r²SCAN with spin–orbit coupling gives n-type carriers in Zn(NO3)2·2H2O (P2_1/c, no. 14) (remark: The electrons are so heavy that they may hop rather than move in bands, which the calculation assumes) a Seebeck coefficient at 300 K (doping 1e+18 per cm³) of -763 μV/K, a Seebeck coefficient at 300 K (doping 1e+19 per cm³) of -564 μV/K, a Seebeck coefficient at 300 K (doping 1e+20 per cm³) of -366 μV/K and a Seebeck coefficient at 300 K (doping 1e+21 per cm³) of -169 μV/K.
HSE06 with spin–orbit coupling gives positive charge carriers (holes) in BiSe2 (C2/m, no. 12) a Seebeck coefficient at 300 K (doping 1e+18 per cm³) of 432 μV/K, a Seebeck coefficient at 300 K (doping 1e+19 per cm³) of 242 μV/K, a Seebeck coefficient at 300 K (doping 1e+20 per cm³) of 99 μV/K and a Seebeck coefficient at 300 K (doping 1e+21 per cm³) of 44 μV/K.